Simulation summary

chalcopyrite MgSiN₂ | PET-OMat-S+D3(BJ) (machine-learned potential) | conventional cell volume 168.6 Å³ | number of atoms in the cell 16 | volume per atom 10.54 Å³
Mg₄Cd₂Se₃S₃ [P1] | PBEsol | conventional cell volume 298.4 Å³ | number of formula units Z 1 | volume per atom 24.86 Å³
AlOCl [Pca2₁] | r2SCAN | conventional cell volume 230.0 Å³ | number of atoms in the cell 12
AlScCoO₄ [P2/m] | r²SCAN+U | conventional cell volume 151.9 Å³ | number of atoms in the cell 14 | volume per atom 10.85 Å³
Pb₂SbNbO₆ [Amm2] | PBEsol | conventional cell volume (Z = 2) 310.9 Å³ | volume per atom 15.54 Å³
InB₂As₃ [Fmm2] | r²SCAN+rVV10 | conventional cell volume (Z = 4) 514.5 Å³ | volume per atom 21.44 Å³
Ga₂Ta₅C₃ [R3̄m] | r2SCAN | conventional cell volume (hexagonal axes) 407.0 Å³ | number of formula units Z 3
Au₂InSb [P4/mmm] | PET-MAD-S 1.6 (machine-learned potential) | conventional cell volume 92.13 Å³ | number of atoms in the cell 4 | volume per atom 23.03 Å³